r2SCAN+rVV10 predicts that the cadmium tin oxide CdSn$_{3}$O$_{4}$ (Pmm2, no. 25) has a ΔH$_{f}$ of -1.31 eV atom⁻¹.
vdW-DF-cx predicts that a neutral vanadium antisite on the niobium site in Nb-V-Ga compound NbV$_{2}$Ga$_{2}$ (P4/mbm, no. 127) (30-atom cell, from the pure elements) (remark: doubtful: it includes the strain energy of another functional's geometry) has a formation energy E$_{f}$ of 0.43 eV.